Computed values

formula	symmetry	case	functional	remark	result
Rb3 S6 Sr2 U1	#12	-	r2SCAN+rVV10	-	absolute local spin moment on U including SOC 1.10 μ_B; total spin magnetization with SOC 0.93 μB per formula unit
Ag1 In1 Sb1	#46	-	GGA-PBEsol	-	polycrystalline longitudinal elastic wave velocity v_l 3.245 km s⁻¹; shear sound speed (polycrystalline) 1.278 km s⁻¹; θ_D from elastic constants 152.3 K
Ge2 Pd1 Ti2	#12	-	r²SCAN	-	density of states at the Fermi level 0.53 per eV per atom
Ir3 Sn7	#229	-	PBEsol+DMFT at 600 K with a fixed double counting, paramagnetic	-	DMFT-calculated electronic gap of the paramagnet 0.0 eV; m*/m_DFT from DMFT 1.03; γ per formula unit (DMFT) 4.4 mJ/(mol K²); instantaneous local moment from dynamical mean-field theory 1.253 μ_B; long-time μ_loc (DMFT) 0.00 μ_B
Pm2 Pr1 Rb3 Te6	#12	-	r2SCAN+rVV10	4f levels left out	distance to the convex hull 0.0 meV per atom; theoretical density 5.19 g/cm³; heat of formation with spin-orbit effects included -1.658 eV atom⁻¹
ordered Ba0.5Sr0.5O2	#12	-	G₀W₀@r2SCAN	-	calculated fundamental band gap from G₀W₀ 5.77 eV
Be2 F8 Ga1 Na1	#12	-	r²SCAN	-	CBM effective mass 0.75 m_e
(110) KNiGa2(PO4)3·2H2O surface	#15	top layer O, then H, half a plane of O and P	r2SCAN+U	-	Δz of surface O (positive away from the slab center) 0.47 Å
ordered In0.25Al0.75N	#8	-	r²SCAN	-	principal EFG component V_zz at the In site -4.39 ×10²¹ V/m²; In-site field-gradient asymmetry parameter 0.67; magnitude of e²qQ/h at the In site 81.9 MHz; highest zero-field quadrupole resonance frequency of the In nuclei 13.1 MHz
N8 Si6 Sr1	#44	-	r²SCAN	-	dω/dP of the highest-frequency phonon 2.8 cm-1/GPa; mode Grüneisen parameter γ(ω_max) 0.40; minimum mode Grüneisen parameter γ_min (ω ≥ 50 cm-1) -0.12; bulk modulus B 161 GPa
Cu2HgGeS2Se2	P1	-	r²SCAN	-	cell length a 5.643 Å; unit-cell edge length b 5.659 Å; c-axis length 6.680 Å; theoretical density 6.006 g/cm³; average nearest-neighbor distance 2.342 Å; Ge–neighbour distance averaged over the 4 closest atoms 2.331 Å
Co1 Ti2	#63	-	r²SCAN	-	density of states at the Fermi level 0.81 per eV per atom